First-principles data

crystal, symmetry, theory, formation energy per atom [eV/atom]
Mn2Ni3Ir3, Pmmm, DFT-r2SCAN, -0.18
TaInTe4, No. 13, DFT-PBEsol, -0.14
SnMgSe2, No. 166, DFT-r2SCAN, -0.88
PuI2Cl, No. 71, r2SCAN+rVV10, -1.73